First-principles data

* Ti2Ag3 in C2/m: AM05 (remark: another spin order may be lower) total spin moment 2.24 μB per formula unit